{"formula": "tetragonal YHgPb2", "sg": "P4/mmm, tetragonal", "xc": "r²SCAN", "ΔE_hull [meV/atom]": 5, "atomisation energy per atom [eV atom⁻¹]": 2.95, "total density of states (TDOS) at E_F [per eV per atom]": 0.49, "unrenormalized Sommerfeld coefficient γ_0 [mJ/(mol K²)]": 4.64, "crystal density [g/cm3]": 10.96, "E_form (SOC) [eV atom⁻¹]": -0.425}
{"formula": "trigonal Ti6Bi2N", "sg": "P-3m1, trigonal", "xc": "r²SCAN", "ΔE_hull [meV/atom]": 64, "atomisation energy per atom [eV atom⁻¹]": 4.75, "total density of states (TDOS) at E_F [per eV per atom]": 0.88, "unrenormalized Sommerfeld coefficient γ_0 [mJ/(mol K²)]": 18.63, "crystal density [g/cm3]": 7.91, "E_form (SOC) [eV atom⁻¹]": -0.559}